V<sub>2</sub>FeCrO<sub>8</sub> (C2/m, #12) by r2SCAN (remark: other calculations of this phase find no net moment) => net moment 2.00 μB/formula unit
Cr<sub>3</sub>In<sub>2</sub>O<sub>8</sub> (C2/m, #12) by r2SCAN (remark: the magnetic order is undecided) => net moment 0.00 μB/formula unit
PdAc (Cmcm, #63) by r2SCAN => net moment 0.00 μB/formula unit
NbC (niobium monocarbide) (P-6m2, #187) by r2SCAN => net moment 0.59 μB/formula unit